First-principles data

Task: estimate the r²SCAN disordered spins result for Fe13Si3 in Pm-3m, #221 (transition: Curie).
Answer: TC^MFA (disordered spins) 1784 K